DFT results

## Cs2PtAs2 (space group Cmcm, #63), (100) facet
HSE06, as a correction to r²SCAN results
surface ionization potential from the HSE06 hybrid functional: 2.82 eV
surface EA (HSE06): 1.26 eV

## Al3AsTe3 (space group Cm, #8)
r²SCAN+rVV10 and r²SCAN results
remark: signs depend on the cell's orientation
piezoelectric matrix element e11 (stress-charge form): 0.17 C/m2
piezoelectric matrix element e12 (stress-charge form): 0.09 C/m2
piezoelectric matrix element e13 (stress-charge form): -0.02 C/m2
piezoelectric matrix element e15 (stress-charge form): 0.11 C/m2
piezoelectric matrix element e24 (stress-charge form): 0.04 C/m2
piezoelectric matrix element e26 (stress-charge form): 0.04 C/m2

## Na2PrAsSeS3 (space group P21), (001) surface
r²SCAN+rVV10 results
surface energy γ: 0.47 J m⁻²

## Hf3Zr3ZnBi2 (space group P31m, #157), neutral bismuth-on-zirconium antisite, 27-atom simulation cell
r2SCAN results
average DOS within approximately ±0.4 eV of the Fermi level: 0.619 states/eV per atom

## AuInTe2 (space group I-42m), (001) surface
r²SCAN+rVV10 results
surface energy γ: 0.20 J m⁻²

## Ta2IrGa3 (space group P63/mmc, #194)
r2SCAN results
reflectance (λ = 450 nm): 48 %
reflectance (λ = 550 nm): 47 %
reflectance (λ = 633 nm): 49 %
reflectance (λ = 650 nm): 49 %

## La2CrPdAs2O2 (space group P-4m2, #115)
r2SCAN results
magnitude of e²qQ/h at the Cr site: 1.92 MHz
Cr NQR frequency ν_NQR (highest line): 0.961 MHz
V_zz at the As nucleus: 7.45 ×10²¹ V/m²
(V_xx − V_yy)/V_zz at the As site: 0.14
magnitude of e²qQ/h at the As site: 56.0 MHz
As NQR frequency ν_NQR (highest line): 28.1 MHz

## Pd2AgBi (space group P4/mmm)
r2SCAN results
L* value: 82
CIELAB a*: -1
CIELAB b* (+ yellow, − blue): 1
CIELAB chroma C*: 2

## Pnma GeSe(100)/Pbcm PbO(100) interface
r²SCAN+rVV10 results
W_sep: 0.35 J m⁻²
shortest interatomic distance across the interface: 3.45 Å
dipole potential step across the interface: 0.29 eV

## YNiSn (space group P-62m, #189), (10-10) facet, a half layer of YNiSn termination above Sn
r2SCAN results
surface energy γ: 1.38 J m⁻²

## TlPt2Se3 (space group P-3m1), Tl 4f core level, reference: thallium, in space group 194
r2SCAN results
electron binding energy with the valence band edge E_v taken as zero: 117.70 eV
core-level shift: -0.10 eV
core-level binding energy shift due to initial-state effects: -0.75 eV
screening contribution to the core-level shift: 0.65 eV

## HgCdTe2 (space group P-4m2)
r2SCAN results
slope of the CB edge energy vs. temperature at T = 300 K in a fixed cell: 0.17 meV/K
fixed-lattice zero-point renormalisation of the conduction band edge: -3 meV
phonon-induced CBM shift at T = 300 K in a fixed cell: 45 meV

## Hg2SnSiAs4 (space group I-4, #82)
r²SCAN+rVV10 results
reflectance dip wavelength: 540 nm
reflectivity at the bottom of the spectral dip: 39 %

## ErAgSe2 (space group P212121, #19)
r2SCAN results
G: 25.2 GPa
Young's modulus (Y): 66.3 GPa
Poisson's ratio: 0.31
calculated density: 7.39 g/cm³
hydrostatic bulk modulus: 58.7 GPa
universal elastic anisotropy (A_U): 0.12
experiment: density 7.32 g/cm³ (directly measured, not X-ray density)

## PuZrF7 (space group P21, #4)
r2SCAN results
Zr–F nearest-neighbor distance: 2.00 Å
Pu–F nearest-neighbor distance: 2.28 Å

## Ti2CrNiRh2Al2 (space group P-4m2, #115)
r2SCAN results
number of 4d electrons per rhodium atom in filled states: 8.3
barycentre of the filled part of the Rh 4d band referenced to the Fermi energy: -3.64 eV
number of 3p electrons per aluminum atom in filled states: 2.5
barycentre of the filled part of the Al 3p band referenced to the Fermi energy: -3.61 eV

## NaMg2AlS4 (space group I-42m, #121), biaxially strained by +1.2% in the (100) plane
PBEsol results
remark: without LO-TO splitting
highest Γ-point phonon frequency: 434 cm^-1

## PtN2 (space group Pa-3, #205)
HISS+SOC results
mean atomic volume: 9.0 Å^3/atom

## CoGaO3 (space group R-3, #148)
r²SCAN+U results
compression modulus: 250 GPa

## BaZnAsF (space group P4/nmm), (101) surface, ending in Ba over ZnF, from the bulk band edges
HSE06 results
surface electron affinity: 1.61 eV

## Cu2SiTe3 (space group Cm, #8), neutral silicon-on-tellurium antisite (next to 2 Cu and 2 Si), 30-atom supercell, referenced to the pure elements
HSE06 results
remark: doubtful: it includes the strain energy of another functional's geometry
formation enthalpy: 1.76 eV

## Y3Au4 (space group R-3, #148)
r2SCAN results
ratio of absorption cross-section to particle volume for a small sphere suspended in water at wavelengths of 400 to 700 nm: 31 μm²/μm³
ratio of absorption cross-section to particle volume for a small sphere suspended in water at wavelengths of 700 to 1350 nm: 4.6 μm²/μm³

## Ia-3 In2O3(100) deposited on P-1 Ca2V2O7(101)
r²SCAN+rVV10 with HSE06 band edges results
valence band offset (In2O3 relative to Ca2V2O7): 0.287 eV
conduction band offset (In2O3 relative to Ca2V2O7): -1.62 eV

## ordered Zr0.5Ti0.5S3 (space group Pm, #6)
r²SCAN+rVV10 shifted to the HSE06 gap results
refractive index at 589 nm normal to the ab plane: 3.04
refractive index at 589 nm for light polarized along a: 3.27
RI at 589 nm (along b): 3.85

## Zr5Si3 on CdS(10-10)
r²SCAN with HSE06 band edges results
remark: this method failed a lab check: a barrier's change between two contacts on one III–V crystal; this method failed a lab check: a barrier's change between two nitrides or other such compounds on Si or Ge
Schottky barrier height for electrons: 0.194 eV
Schottky barrier height for holes: 1.97 eV

## Ca2IrInN (space group P4/mmm)
r2SCAN results
calculated band-gap energy (incl. SOC): 0.00 eV

## BaFeP2O7 (space group P21/c, #14)
r²SCAN+U results
⟨V_Bader⟩(Ba): 23.7 Å³
⟨V_Bader⟩(Fe): 11.3 Å³
⟨V_Bader⟩(P): 2.8 Å³
⟨V_Bader⟩(O): 15.7 Å³

## TiRuGe (space group Ima2, #46)
HSE06 + SOC results
equilibrium electron-hole pair density of the undoped crystal at 300 K: 9.4e+20 cm⁻³
equilibrium electron-hole pair density of the undoped crystal at 600 K: 1e+21 cm⁻³
equilibrium electron-hole pair density of the undoped crystal at 900 K: 1.2e+21 cm⁻³

## NdFe2Si2 (space group I4/mmm)
r2SCAN results
T_C without 4f moments: 857 K
mean-field ordering temperature excluding 4f moments: 1430 K
θ_CW without 4f moments: 1430 K
magnon energy bandwidth: 644 meV

## two-layer pseudowollastonite (CaSiO3) (space group C2/c)
HSE06 results
calculated minimum direct energy gap: 6.511 eV

## Pt0.15W0.85Se2 (space group P63/mmc, #194), substitutionally disordered alloy
r²SCAN+rVV10 results
remark: The cell didn't keep the structure that is given, since its atoms moved up to 1.4 Å from their sites, so its values are those of a distorted form
formation enthalpy: -0.47 eV per atom

## La2ZnIn3 (space group Cm, #8)
r2SCAN results
net magnetization: 0.18 μ_B/atom